Simulation summary

Task: estimate the HSE06 result for La₂SrIn in P4/mmm.
Answer: lowest ω_opt(Γ) (< 0 if imaginary) 55.72 cm^-1

Q: What does SevenNet-l3i5 (machine-learned potential) give for Al₂HfVN₄ in R3m?
A: The lowest ω_opt(Γ) (< 0 if imaginary) is 110.6 cm^-1.

Task: estimate the HSE06 result for wurtzite-kesterite Ag₂ZnSiS₄ (-3% uniaxial deformation along [001]).
Answer: lowest ω_opt(Γ) (< 0 if imaginary) 37.70 cm^-1

Task: estimate the PET-OMat-S (machine-learned potential) result for MgCoPt₂B in P4/mmm.
Answer: lowest ω_opt(Γ) (< 0 if imaginary) 57.24 cm^-1

Task: estimate the LDA result for PbSiS₄ in I4̄ (remark: doubtful: it relaxed to a cell whose proportions differ from the given one's by over 8%).
Answer: lowest ω_opt(Γ) (< 0 if imaginary) 75.98 cm^-1

Task: estimate the PET-OMat-S (machine-learned potential) result for Ti₆PdPt in Pm3̄ (+2.25% isotropic strain within the (110) plane).
Answer: lowest ω_opt(Γ) (< 0 if imaginary) 115.7 cm^-1

Q: What does PET-MAD-S 1.6 (machine-learned potential) give for B3 AlSb (+2% uniaxial deformation along [110])?
A: The lowest ω_opt(Γ) (< 0 if imaginary) is 299.3 cm^-1, the direction-averaged lattice contribution to the thermal conductivity at 300 K is 52.80 W/(m·K) and the directionally averaged lattice thermal conductivity at 300 K without isotope scattering is 54.77 W/(m·K).
When unstrained AlSb (sphalerite, F-43m) is measured, the thermal conductivity is 60 W/(m K) (300 K).

Q: What does r2SCAN give for Nb₂Ru in P3̄m1 (external pressure of 8 GPa)?
A: The lowest ω_opt(Γ) (< 0 if imaginary) is 179.0 cm^-1.

Q: What does PET-OMat-S (machine-learned potential) give for NiCu₄ in I4/m (lattice parameters set to TiCu₄ values)?
A: The lowest ω_opt(Γ) (< 0 if imaginary) is 132.5 cm^-1.

Task: estimate the PBEsol result for Al₂Cu₂S₂TeSe in Cm.
Answer: lowest ω_opt(Γ) (< 0 if imaginary) 25.51 cm^-1

Task: estimate the r2SCAN result for Ti₂RhAl₃ in P3m1.
Answer: lowest ω_opt(Γ) (< 0 if imaginary) 53.63 cm^-1

Q: What does r2SCAN+D3(BJ) give for ZnN₆ in P2₁/c (-1% isotropic strain within the (001) plane)?
A: The lowest ω_opt(Γ) (< 0 if imaginary) is 34.47 cm^-1.